DFT results

Q: What does DFT-r2SCAN give for Ag2Ba2O3 (No. 12)?
A: The density is 5.616 g/cm³, the mean distance to the nearest neighbour is 2.159 Å, the lattice constant a is 13.94 Å, the lattice constant b is 4.022 Å, the lattice constant c is 6.007 Å and the β of the conventional cell is 109.0 °.